DFT-PBEsol predicts that Mg₄Hg₃CdS₂Se₆ in Cm has a conventional cell volume (32 atoms) of 850.4 Å³.
DFT-PBE predicts that LiCdBO3 in P-1 has a conventional cell volume of 137.9 Å³ and a number of atoms in the cell of 12.
PBE+U gives SnMn₆NiO₁₂ in Cm a conventional cell volume of 427.2 Å³ and a number of atoms in the cell of 40.
r²SCAN0 gives NaB₁₅ in Imma a conventional cell volume (Z = 4) of 499.8 Å³.
r²SCAN+U predicts that WNiSrO₆ in P312 has a conventional cell volume (Z = 1) of 117.9 Å³.
DFT-r2SCAN gives Sr2MgGe2O7 in P-421m a conventional cell volume (Z = 2) of 355.4 Å³.
rigid-ion Morse (force field) gives TiSnSr₂O₆ in Fm3̄m a conventional cell volume (Z = 4) of 509.4 Å³ and a volume per atom of 12.73 Å³.
DFT (LDA) gives CdMgLi₂Sb₂ in P4̄m2 a conventional cell volume of 140.6 Å³, a number of atoms in the cell of 6 and a volume per atom of 23.43 Å³.
MACE-MPA-0 (machine-learned potential) gives HfSi₃C₄ in P3m1 a conventional cell volume (8 atoms) of 95.97 Å³ and a volume per atom of 12.00 Å³.
DFT-PBEsol predicts that SrMgCl4 in P4/mmm has a conventional cell volume (6 atoms) of 146.3 Å³.
PET-OMat-S+D3(BJ) (machine-learned potential) gives alpha-mercury(I) molybdate a conventional cell volume of 465.8 Å³ and a number of atoms in the cell of 28.
DFT-r2SCAN predicts that NaCuUS3 in Cmcm has a conventional cell volume (24 atoms) of 520.8 Å³.
rVV10 predicts that SbPTe in P4/nmm has a conventional cell volume of 161.1 Å³ and a number of atoms in the cell of 6.
r²SCAN+U predicts that V₆YSr₉O₂₆ in Pm has a conventional cell volume (Z = 1) of 635.5 Å³ and a volume per atom of 15.13 Å³.
DFT-HSE06 gives Ni₃Pt₃Co₃WMn₂ in P1̄ a conventional cell volume (12 atoms) of 160.2 Å³.
DFT-PBEsol gives L12 Au₃Ni in Pm3̄m a conventional cell volume (4 atoms) of 61.54 Å³.
revPBE+D3 predicts that rock-salt CaO in Fm-3m has a conventional cell volume of 109.4 Å³ and a number of formula units Z of 4.
DFT-HSE06 gives Mn5Ge in R32 (remark: not the ground state; doubtful) a conventional cell volume (hexagonal axes, 18 atoms) of 298.9 Å³.
PET-OMat-S+D3(BJ) (machine-learned potential) gives diantimony trisulfide in C2/m a conventional cell volume (Z = 4) of 481.2 Å³.
PET-OMat-S (machine-learned potential) predicts that Ga₂BN₂P in Imm2 has a conventional cell volume of 142.4 Å³ and a number of formula units Z of 2.
DFT-r2SCAN predicts that Ag₂MgGeSe₄ in Ama2 has a conventional cell volume (Z = 4) of 833.3 Å³.
DFT (LDA) gives Co2ZrSi2 in I4/mmm a conventional cell volume of 129.1 Å³ and a number of atoms in the cell of 10.
DFT-PBEsol gives ordered Sr₀.₅Ca₀.₅I₂ in Cmmm a conventional cell volume of 528.7 Å³ and a number of atoms in the cell of 12.
DFT-PBE gives Al₂In₃Sb₅ in C2 a conventional cell volume of 675.0 Å³ and a number of formula units Z of 2.
r²SCAN+rVV10 predicts that Sn₂CdMgAs₄ in I4̄ has a conventional cell volume (16 atoms) of 442.2 Å³ and a volume per atom of 27.64 Å³.
PET-OMat-S (machine-learned potential) predicts that InSbS in P21/m has a conventional cell volume of 177.0 Å³ and a number of atoms in the cell of 6.
DFT-r2SCAN predicts that aluminium orthovanadate in Cmcm has a conventional cell volume of 258.0 Å³ and a number of atoms in the cell of 24.
EAM (force field) gives WTa3 in Cmmm a conventional cell volume of 138.9 Å³, a number of atoms in the cell of 8 and a volume per atom of 17.37 Å³.
DFT-r2SCAN predicts that RhFe₅Ti₆ in Cmmm has a conventional cell volume (24 atoms) of 321.1 Å³.
MACE-MPA-0 (machine-learned potential) gives Rh₄Cr₃ in C2/m a conventional cell volume of 187.7 Å³, a number of atoms in the cell of 14 and a volume per atom of 13.40 Å³.
PBE+U gives CoSnCs₂O₃ in Pnma a conventional cell volume of 744.2 Å³ and a number of formula units Z of 4.
DFT-HSE06 predicts that PbZn₂GeAs₄ in C2 has a conventional cell volume (16 atoms) of 392.6 Å³.